According to r2SCAN, BiTlCs2F6 in #225 has an electric field gradient Vzz at Cs of 0.00 ×10²¹ V/m², an electric field gradient Vzz at Tl of 0.00 ×10²¹ V/m², an electric field gradient Vzz at Bi of 0.00 ×10²¹ V/m², an electric field gradient Vzz at F of 4.33 ×10²¹ V/m² and a ηQ(F) of 0.00.

According to r2SCAN, Pd2Zr2Mg in #127 has an electric field gradient Vzz at Mg of 1.08 ×10²¹ V/m², a ηQ(Mg) of 0.00, an abs(CQ) for Mg of 5.19 MHz, a maximum magnesium nuclear quadrupole resonance (NQR) frequency of 1.56 MHz, an electric field gradient Vzz at Zr of -5.41 ×10²¹ V/m² and a ηQ(Zr) of 0.24.

According to r2SCAN, Zr6Li6HCl18 in #1 has an electric field gradient Vzz at H of 0.093 ×10²¹ V/m², a ηQ(H) of 0.12, an abs(CQ) for H of 0.0064 MHz and a maximum hydrogen nuclear quadrupole resonance (NQR) frequency of 0.005 MHz.

At the r2SCAN level, TiZrSb in #62 shows an electric field gradient Vzz at Zr of -2.20 ×10²¹ V/m², a ηQ(Zr) of 0.95, an abs(CQ) for Zr of 9.36 MHz, a maximum zirconium nuclear quadrupole resonance (NQR) frequency of 2.50 MHz, an electric field gradient Vzz at Ti of -2.16 ×10²¹ V/m² and a ηQ(Ti) of 0.40.

At the r²SCAN+rVV10 level, ordered Cs0.5Rb0.5YS2 in #187 shows an electric field gradient Vzz at Cs of -18.4 ×10²¹ V/m², a ηQ(Cs) of 0.00, an abs(CQ) for Cs of 1.53 MHz, a maximum cesium nuclear quadrupole resonance (NQR) frequency of 0.327 MHz, an electric field gradient Vzz at Rb of -7.22 ×10²¹ V/m² and a ηQ(Rb) of 0.00.

At the r2SCAN level, PtNb2Zr2 in #139 shows an electric field gradient Vzz at Zr of 1.13 ×10²¹ V/m², a ηQ(Zr) of 0.00, an abs(CQ) for Zr of 4.79 MHz, a maximum zirconium nuclear quadrupole resonance (NQR) frequency of 1.44 MHz, an electric field gradient Vzz at Nb of 6.53 ×10²¹ V/m² and a ηQ(Nb) of 0.00.

At the r2SCAN level, SnAg2La8 in #12 shows an electric field gradient Vzz at Ag of 4.72 ×10²¹ V/m², a ηQ(Ag) of 0.78, an electric field gradient Vzz at Sn of -6.91 ×10²¹ V/m² and a ηQ(Sn) of 0.08.

According to r²SCAN+rVV10, BaYS2 in R-3m has an electric field gradient Vzz at Ba of -8.73 ×10²¹ V/m², a ηQ(Ba) of 0.00, an abs(CQ) for Ba of 49.8 MHz, a maximum barium nuclear quadrupole resonance (NQR) frequency of 24.9 MHz, an electric field gradient Vzz at Y of 1.41 ×10²¹ V/m² and a ηQ(Y) of 0.00.

According to r2SCAN, EuRu2Si2 in I4/mmm has an electric field gradient Vzz at Eu of -19.6 ×10²¹ V/m², a ηQ(Eu) of 0.00, an abs(CQ) for Eu of 428 MHz, a maximum europium nuclear quadrupole resonance (NQR) frequency of 128 MHz, an electric field gradient Vzz at Ru of 7.96 ×10²¹ V/m² and a ηQ(Ru) of 0.00.

According to r²SCAN+rVV10, PuSrTl2Se4 in #10 has an electric field gradient Vzz at Sr of 2.60 ×10²¹ V/m², a ηQ(Sr) of 0.79, an abs(CQ) for Sr of 19.2 MHz and a maximum strontium nuclear quadrupole resonance (NQR) frequency of 3.03 MHz.

According to r2SCAN, Hf4GaC2As in P-6m2 has an electric field gradient Vzz at Ga of -16.7 ×10²¹ V/m², a ηQ(Ga) of 0.00, an abs(CQ) for Ga of 69.2 MHz, a maximum gallium nuclear quadrupole resonance (NQR) frequency of 34.6 MHz, an electric field gradient Vzz at C of 0.16 ×10²¹ V/m² and a ηQ(C) of 0.00.

At the r²SCAN+U+rVV10 level, Fe2CdKBr8 in #12 shows an electric field gradient Vzz at Fe of 11.4 ×10²¹ V/m² and a ηQ(Fe) of 0.30.